Computed values

Within r²SCAN, TiNbInB3 (space group P-3m1, no. 164) is found to have a magnetic moment of 0.00 μB per formula unit.

Within r²SCAN, HfCo2P2 (space group I4/mmm, no. 139) is found to have a total spin moment of 0.00 μB per formula unit.

Within r²SCAN, γ-Li2BeSiO4 is found to have a total spin moment of 0.00 μB per formula unit.

Fe2CrF6 (space group P2, no. 3) was studied in r²SCAN+U, where its net magnetic moment equals 0.00 μB per formula unit.

Within HSE06, YGaN2 (space group Pmc21) is found to have a total spin moment per formula unit of 0.00 μB.

Within PBEsol+SOC, Co7Ag (space group Fm-3m, no. 225) (remark: another spin order may be lower) is found to have a net magnetic moment of 11.81 μB per formula unit.

TiCo2Sn (space group P4/mmm, no. 123) was studied in r²SCAN (remark: other calculations of this phase find no net moment), where its magnetic moment per formula unit equals 2.05 μB.

Within r²SCAN, YSc4Se6 (space group Cmcm) is found to have a magnetic moment per formula unit of 0.00 μB.

Within r²SCAN, Ba3Nb4O13 (space group P4/mmm, no. 123) is found to have a magnetic moment of 0.00 μB per formula unit.

Ce2Mg15Ni2 (space group Cmmm, no. 65) was studied in r²SCAN, where its magnetic moment per formula unit equals 2.03 μB.

Within HSE06, Lu2SiO5 (space group C2/c, no. 15) is found to have a net moment of 0.00 μB/formula unit.

Within r²SCAN, NaSr2LaTe4 (space group P4/nmm, no. 129) is found to have a net moment of 0.00 μB per formula unit.